Calculated properties

Compound; Symmetry; Case; Method; Remark; Result
Ba₂AgIrO₆; I4/m; -; DFT-r2SCAN; -; "D_calc 7.71 g/cm³; decomposition energy ΔEd (compound minus competing phases) 23 meV atom⁻¹; atomization energy per atom 4.78 eV/atom"
La₅C₂I₉; Iba2; gap: HSE06, wavelength: 589, thickness: 500; r²SCAN+rVV10 with independent particles and HSE06's gap; -; "spread in the absorption edge across light polarizations 0.09 eV; α(589 nm) 16.12 per μm; maximum theoretical power conversion efficiency (PCE) of a solar absorber layer 500 nm thick 23.1 %; IPA optical dielectric constant 5.83"
Be(OH)F; Ima2; -; DFT-r2SCAN; -; magnetization M 0.00 Bohr magnetons per atom
K₂O₃(ClO₄); Pmn2₁; -; DFT-r2SCAN; the magnetic order is undecided; "largest atom-resolved magnetic moment 0.31 Bohr magnetons; spontaneous magnetization 0.07 T; energy of the lowest non-ferromagnetic order relative to the ferromagnetic state 0.0 meV per magnetic atom"
LiTlTe; F-43m; -; derived from perturbation theory for the dielectric response (r²SCAN); -; "maximum principal refractive index n_max 3.71; average transverse effective charge of thallium 2.53 e"
Ca₂CuPBr₂; P6₃/mmc; -; r²SCAN+rVV10 with independent particles and HSE06's gap, at 589 nm; -; "refractive-index anisotropy Δn at 589 nm (when below the direct energy gap) 0.447; refractive index at 589 nm (for photon energies below the direct gap) 2.58"
MnPa₂O₆; I4/mmm; -; r²SCAN+U; -; "largest atom-resolved magnetic moment 4.41 Bohr magnetons; spontaneous magnetization 0.00 T; energy of the lowest non-ferromagnetic order relative to the ferromagnetic state -3 meV per magnetic atom"
KHgCl; Cmcm; wavelength: 633, thickness: 10; r²SCAN, for the best-conducting or the mean polarisation; -; energy of the lowest-lying plasmon mode for the most conducting or the mean polarization 0.96 eV